First-principles data

1. MgZrCo2 (Fm-3m): GGA-PBEsol volume of the conventional unit cell 225.9 Å³, number of formula units Z 4